the strontium nickel vanadium oxide Sr23Ni24VO72 (P1, triclinic) was studied in r2SCAN+U (remark: the magnetic order is undecided), where its net magnetic moment equals 3.00 μB/formula unit.

the mercury cobalt oxide Hg2Co3O7 (Cm, monoclinic) was studied in r2SCAN, where its net magnetic moment equals 1.00 μB/formula unit.

Within r2SCAN, rock-salt InP (Fm-3m) is found to have a net magnetic moment of 0.00 μB/formula unit.

Within r2SCAN, Mg2NbBO6 (Pnma, orthorhombic) is found to have a net magnetic moment of 0.00 μB/formula unit.